Simulation summary

r²SCAN+rVV10 run on Mo2 Se1 Te3 in P6̄m2 finished: conventional cell volume = 291.8 Å³, number of formula units Z = 2, volume per atom = 24.32 Å³